Crystal & Symmetry & Case & Theory & Remark & Result \\
\hline
EuGaTeO$_6$ & P$\bar{3}$1c, #163 & - & DFT-r2SCAN & - & m$_n$* parallel to the (001) plane 14 m0; m$_e$* along c 11 m0 \\
BaSe2S & P-421m & electrons & r²SCAN + spin-orbit coupling & - & peak relaxation-time-normalized power factor at 300 K with S at least 100 μV K⁻¹ in absolute value 5.7 ×10¹⁰ W/(m K² s); peak relaxation-time-normalized power factor at 600 K with S at least 100 μV K⁻¹ in absolute value 17 ×10¹⁰ W/(m K² s) \\
C$_{16}$H$_{16}$Cl$_2$GaNO$_3$ & P$\bar{1}$, #2 & - & DFT-HSE06 & - & calculated direct band gap 2.51 eV; calculated SOC-corrected band gap 2.49 eV \\
Ti3Ru3GeSi2 & P-62m & - & DFT-PBEsol & without LO-TO splitting & highest Γ-point phonon frequency 419 cm-1 \\